Simulation summary

Within DFT-PBE, Fe7ZnC (space group I-4m2, No. 119) is found to have a calculated density of 7.71 g/cm^3, a signed distance to the hull of all other phases (positive above) of 51 meV/atom, a cohesive energy of 4.77 eV/atom and a DOS at E_F of 0.83 per eV per atom.
Within DFT (r2SCAN), LaAgGeS4 (space group Ama2, No. 40) is found to have a calculated density of 4.57 g/cm^3, a signed distance to the hull of all other phases (positive above) of 5 meV/atom and a cohesive energy of 4.36 eV/atom.
Within DFT (r2SCAN), Li3Sc3Ni2Sn3 (space group Imm2, No. 44) is found to have a calculated density of 5.59 g/cm^3, a cohesive energy of 3.80 eV/atom and a DOS at E_F of 0.187 per eV per atom.
Within r²SCAN+U, Li4Cr2TcO7 (space group P1) is found to have a calculated density of 4.64 g/cm^3 and a signed distance to the hull of all other phases (positive above) of 30 meV/atom.
Within DFT-PBE, Y2AlSi2 (space group Immm, No. 71) is found to have a calculated density of 4.24 g/cm^3, a signed distance to the hull of all other phases (positive above) of -14 meV/atom, a cohesive energy of 4.93 eV/atom and a DOS at E_F of 0.53 per eV per atom.
NaCuPdO2 (space group Imma, No. 74) was studied in r²SCAN+rVV10, where its calculated density equals 5.24 g/cm^3, its signed distance to the hull of all other phases (positive above) equals 97 meV/atom and its cohesive energy equals 3.95 eV/atom.
Within r²SCAN+U, MnVO3 (space group P-1) is found to have a calculated density of 4.81 g/cm^3 and a signed distance to the hull of all other phases (positive above) of 13 meV/atom.
Within DFT (r2SCAN), NiIrBe (space group I4mm) is found to have a calculated density of 13.32 g/cm^3, a signed distance to the hull of all other phases (positive above) of 146 meV/atom, a cohesive energy of 5.45 eV/atom and a DOS at E_F of 0.95 per eV per atom.
Within DFT-PBE, KAgTe (space group I4/mmm, No. 139) is found to have a calculated density of 3.19 g/cm^3, a signed distance to the hull of all other phases (positive above) of 99 meV/atom and a cohesive energy of 2.50 eV/atom.
Within r²SCAN+rVV10, Na2Hg3PbBi4 (space group P4/mmm, No. 123) is found to have a calculated density of 10.15 g/cm^3, a signed distance to the hull of all other phases (positive above) of 114 meV/atom, a cohesive energy of 1.83 eV/atom and a DOS at E_F of 0.36 per eV per atom.
Within DFT (r2SCAN), NaMg2Pd2Pt (space group P4/mmm, No. 123) is found to have a calculated density of 8.05 g/cm^3, a signed distance to the hull of all other phases (positive above) of 38 meV/atom, a cohesive energy of 3.63 eV/atom and a DOS at E_F of 0.22 per eV per atom.
Ti2CH3 (space group P-3m1) was studied in DFT (r2SCAN), where its calculated density equals 4.38 g/cm^3, its signed distance to the hull of all other phases (positive above) equals 188 meV/atom, its cohesive energy equals 4.52 eV/atom and its DOS at E_F equals 0.33 per eV per atom.